Calculated properties

| Compound | Space group | Theory | Shear modulus of elasticity [GPa] | Young's modulus [GPa] |
|---|---|---|---|---|
| TbMg | Pm-3m | PBE | 21 | 53 |